According to r2SCAN+D3(BJ), Hf3SSeTe4 (P3m1) has a unit cell volume of 254.8 Å³ and a number of atoms in the cell of 9.

According to DFT (PBE), Al4NAs3 (Amm2) has a cell volume V of 318.8 Å³, a number of atoms in the cell of 16 and a volume per atom of 19.93 Å³.

According to r2SCAN+U+rVV10, Ni(BF4)2 (C2/c) has a conventional cell volume (Z = 4) of 509.1 Å³.

At the GFN1-xTB (tight binding) level, InGa5As6 (P-4m2) shows a unit cell volume of 290.6 Å³ and a number of atoms in the cell of 12.

According to DFT (PBEsol), GaAl2P3 (Cmc21) has a unit cell volume of 488.4 Å³ and a number of atoms in the cell of 24.

At the DFT (r2SCAN) level, W5Pt3 (Cmmm) shows a volume of the unit cell (16 atoms) of 246.9 Å³.

According to hybrid DFT (HSE06), YV3O9 (P21/m) has a unit cell volume of 327.9 Å³ and a number of formula units Z of 2.

According to DFT (PBEsol), SrTlO3 (Pm-3m) has a volume of the unit cell (Z = 1) of 74.99 Å³ and a volume per atom of 15.00 Å³.

According to DFT (r2SCAN), delta-WN has a cell volume of 20.31 Å³, a number of atoms in the cell of 2 and a volume per atom of 10.16 Å³.

At the DFT (PBE) level, 4H-Cu (P63/mmc) shows a conventional cell volume of 48.36 Å³, a number of atoms in the cell of 4 and a volume per atom of 12.09 Å³.

According to DFT (PBE), Er2Ni3Sn5 (Ibam) has a cell volume (Z = 4) of 822.4 Å³ and a volume per atom of 20.56 Å³.

According to r2SCAN+rVV10, C11H20N2O (P21) has a cell volume (68 atoms) of 511.4 Å³ and a volume per atom of 7.520 Å³.

At the hybrid DFT (HSE06) level, Mg3HgS2Se2 (Pmm2) shows a volume of the conventional unit cell of 201.7 Å³, a number of formula units Z of 1 and a volume per atom of 25.21 Å³.

At the DFT (r2SCAN) level, Ti4ZnGe7 (I-4m2) shows a cell volume (24 atoms) of 381.1 Å³.

At the MACE-MPA-0 (machine-learned potential) level, L12 HfPt3 (Pm-3m) shows a cell volume V of 65.23 Å³ and a number of formula units Z of 1.

At the PET-MAD-S 1.6 (machine-learned potential) level, K4PtPdF12 (R-3m) shows a unit cell volume (hexagonal axes) of 829.7 Å³, a number of formula units Z of 3 and a volume per atom of 15.36 Å³.